AuSb [P2$_{1}$/m, #11] by PBEsol → cell volume V (4 atoms) 87.46 Å³
Y$_{3}$LaAs$_{4}$ [Cmmm, #65] by PBEsol → cell volume V 399.3 Å³, number of atoms in the cell 16
MnP$_{2}$F$_{12}$ [I-42d, #122] by PBE+U → cell volume V (Z = 4) 835.2 Å³
PbZn$_{3}$SSe$_{2}$Te [Pm, #6] by optB86b-vdW → cell volume V 214.0 Å³, number of atoms in the cell 8